Q: What does DFT (LDA) give for Ca2SeH2 (I4/mmm, tetragonal)?
A: The volume of the conventional unit cell (Z = 2) is 156.7 Å³.

Task: estimate the MACE-MPA-0 (machine-learned potential) result for Ba2ZrTaO6 (P4/mmm, tetragonal).
Answer: volume of the conventional unit cell (10 atoms) 147.7 Å³

Task: estimate the DFT-HSE06 result for Zn2PbGeP4 (I-4, tetragonal).
Answer: volume of the conventional unit cell 351.1 Å³ and number of atoms in the cell 16

Task: estimate the PET-OMat-S (machine-learned potential) result for Ba4PtLi (C2/m, monoclinic).
Answer: volume of the conventional unit cell (12 atoms) 615.0 Å³

Q: What does vdW-DF3-opt2 give for Cd2PtTe2Br4 (P-3m1, trigonal)?
A: The volume of the conventional unit cell is 254.6 Å³, the number of formula units Z is 1 and the volume per atom is 28.29 Å³.

Q: What does DFT (LDA) give for Ba2YAuO6 (Fm-3m)?
A: The volume of the conventional unit cell (40 atoms) is 564.2 Å³.

Task: estimate the optB88-vdW result for LaNiGa (P4/nmm, tetragonal).
Answer: volume of the conventional unit cell 120.7 Å³ and number of atoms in the cell 6

Task: estimate the DFT-r2SCAN result for BiP5O14 (Pnma).
Answer: volume of the conventional unit cell (80 atoms) 1038 Å³